| compound | space group | case | theory | result |
|---|---|---|---|---|
| C12H20N2O2 | P-1 | - | r²SCAN+rVV10 | average electron effective mass 13.00 m0 |
| Sn2La6Si | Amm2 | - | DFT (r2SCAN) | electron occupation of the 5p subshell per tin atom 2.9; centre of gravity of the occupied Sn 5p states with respect to the Fermi energy -1.59 eV; electron occupation of the 3p subshell per silicon atom 2.9; centre of gravity of the occupied Si 3p states with respect to the Fermi energy -1.87 eV |
| InZn3La4 | R-3m | - | DFT (r2SCAN) | La 5d projected DOS at the Fermi level (states/eV per La atom) 1.68; La 4f projected DOS at the Fermi level (states/eV per La atom) 0.16; Zn 3d projected DOS at the Fermi level (states/eV per Zn atom) 0.020; In 5s projected DOS at the Fermi level (states/eV per In atom) 0.043; In 5p projected DOS at the Fermi level (states/eV per In atom) 0.66 |
| V3AlO9 | C2/c | Mg on the Al site (Mg_Al) | r²SCAN with HSE06 band edges | E_ZPL (electron capture, initial charge 0) 3.05 eV; relaxation energy for electron capture in charge state 0 0.70 eV; ⟨ħω⟩ (e⁻ capture, initial q = 0) 90 meV; lower limit of the Huang-Rhys parameter for electron capture at q = 0 7.8; classical activation energy for non-radiative electron capture by a centre of charge 0 1.97 eV; free-to-bound emission peak (radiative electron capture, initial q = 0) 2.35 eV |
| AlCo3Zr3 | Cmcm | - | DFT (r2SCAN) | calculated bandgap 0.00 eV |
| kesterite-type ZnAg2GeS4 | - | - | DFT (r2SCAN) | nearest-neighbour bond length d(Ge–S) 2.23 Å; nearest-neighbour bond length d(Zn–S) 2.33 Å; nearest-neighbour bond length d(Ag–S) 2.54 Å |
| CuAuCdGeS3Te | P1 | at 2 GPa | HSEsol | calculated smallest direct gap 0.893 eV |
| CuNaKF6 | P312 | - | DFT (r2SCAN) | principal component of the electric field gradient at the fluorine site 26.7 ×10²¹ V/m²; asymmetry parameter η of the F EFG tensor 0.06 |
| Ga2B2P3Sb | R3m | +3% biaxial strain in the (0001) plane | hybrid DFT (HSE06) | cell length a 3.767 Å; length of lattice vector c 35.88 Å; D_calc 4.246 g/cc; average nearest-neighbor distance ⟨d_NN⟩ 2.137 Å; shortest Ga–neighbor distance in the first coordination shell 2.331 Å; maximum distance from Ga to its first-shell neighbors 2.353 Å |
| PtNi2Cr | I-4m2 | - | r²SCAN + SOC | magnetocrystalline anisotropy constant -4.81 MJ/m³; magnetocrystalline anisotropy energy -1.5 meV per magnetic atom |
| ZnHgCd2TeSe2S | Pm | - | hybrid DFT (HSE06) | D_calc 5.995 g/cc; average nearest-neighbor distance ⟨d_NN⟩ 2.560 Å; cell length a 6.070 Å; unit-cell parameter b 4.265 Å; length of lattice vector c 8.649 Å; conventional unit cell angle β 90.19 deg |
| MoTc6Ni | P-6m2 | - | DFT-PBEsol | cell volume per atom 13.8 A^3/atom |
| PdS2/HfS2 bilayer | - | - | r²SCAN+rVV10 with HSE06 band edges | CBO (PdS2 − HfS2) 0.844 eV |
| Al4Ru5Fe | P4/mmm | - | hybrid DFT (HSE06) | calculated bandgap 0.00 eV |
| TlMgUBr6 | P-31c | - | r²SCAN+U | average Tl Bader charge 0.75 e; average Mg Bader charge 1.72 e; average U Bader charge 2.03 e; average Br Bader charge -0.75 e |
| NbBiK2O6 | Fm-3m | neutral O vacancy defect (VO), O-rich | DFT (r2SCAN) | E_f 1.26 eV |